{"compound": "monoclinic CaH2P2O7", "space_group": "C2/c, no. 15", "method": "r2SCAN", "isochoric heat capacity (50 K) [J/(mol K)]": 30, "isochoric heat capacity (100 K) [J/(mol K)]": 72, "isochoric heat capacity (200 K) [J/(mol K)]": 130, "isochoric heat capacity (298 K) [J/(mol K)]": 169, "isochoric heat capacity (600 K) [J/(mol K)]": 234, "isochoric heat capacity (1000 K) [J/(mol K)]": 266}
{"compound": "cubic Ti7TaC8", "space_group": "Fm-3m, no. 225", "method": "r2SCAN", "isochoric heat capacity (50 K) [J/(mol K)]": 14, "isochoric heat capacity (100 K) [J/(mol K)]": 72, "isochoric heat capacity (200 K) [J/(mol K)]": 195, "isochoric heat capacity (298 K) [J/(mol K)]": 274, "isochoric heat capacity (600 K) [J/(mol K)]": 360, "isochoric heat capacity (1000 K) [J/(mol K)]": 384}
{"compound": "monoclinic Na2Ca3Br8", "space_group": "C2/m, no. 12", "method": "r2SCAN+rVV10", "isochoric heat capacity (50 K) [J/(mol K)]": 153, "isochoric heat capacity (100 K) [J/(mol K)]": 248, "isochoric heat capacity (200 K) [J/(mol K)]": 300, "isochoric heat capacity (298 K) [J/(mol K)]": 313, "isochoric heat capacity (600 K) [J/(mol K)]": 321, "isochoric heat capacity (1000 K) [J/(mol K)]": 324}
{"compound": "G-phase Sc6Ni7Al16", "method": "r2SCAN", "isochoric heat capacity (50 K) [J/(mol K)]": 90, "isochoric heat capacity (100 K) [J/(mol K)]": 319, "isochoric heat capacity (200 K) [J/(mol K)]": 560, "isochoric heat capacity (298 K) [J/(mol K)]": 641, "isochoric heat capacity (600 K) [J/(mol K)]": 702, "isochoric heat capacity (1000 K) [J/(mol K)]": 716}
{"compound": "monoclinic CuInMo2O8", "space_group": "C2/c, no. 15", "method": "r2SCAN", "isochoric heat capacity (50 K) [J/(mol K)]": 36, "isochoric heat capacity (100 K) [J/(mol K)]": 96, "isochoric heat capacity (200 K) [J/(mol K)]": 181, "isochoric heat capacity (298 K) [J/(mol K)]": 227, "isochoric heat capacity (600 K) [J/(mol K)]": 276, "isochoric heat capacity (1000 K) [J/(mol K)]": 290}
{"compound": "triclinic NbS2Br2", "space_group": "P-1, no. 2", "method": "r2SCAN+rVV10", "isochoric heat capacity (50 K) [J/(mol K)]": 33.0, "isochoric heat capacity (100 K) [J/(mol K)]": 69.0, "isochoric heat capacity (200 K) [J/(mol K)]": 100.5, "isochoric heat capacity (298 K) [J/(mol K)]": 112.0, "isochoric heat capacity (600 K) [J/(mol K)]": 121.0, "isochoric heat capacity (1000 K) [J/(mol K)]": 123.5}
{"compound": "orthorhombic LuY7O12", "space_group": "I212121, no. 24", "method": "r2SCAN", "isochoric heat capacity (50 K) [J/(mol K)]": 50, "isochoric heat capacity (100 K) [J/(mol K)]": 158, "isochoric heat capacity (200 K) [J/(mol K)]": 326, "isochoric heat capacity (298 K) [J/(mol K)]": 402, "isochoric heat capacity (600 K) [J/(mol K)]": 472, "isochoric heat capacity (1000 K) [J/(mol K)]": 488}
{"compound": "monoclinic Eu(CH3ON)2(HCO2)3", "space_group": "C2, no. 5", "method": "r2SCAN", "isochoric heat capacity (50 K) [J/(mol K)]": 85, "isochoric heat capacity (100 K) [J/(mol K)]": 180, "isochoric heat capacity (200 K) [J/(mol K)]": 258, "isochoric heat capacity (298 K) [J/(mol K)]": 305, "isochoric heat capacity (600 K) [J/(mol K)]": 420, "isochoric heat capacity (1000 K) [J/(mol K)]": 503}